ScRbC$_2$S$_5$O (space group P1) | r²SCAN | conventional cell volume: 224.4 Å³ | number of formula units Z: 1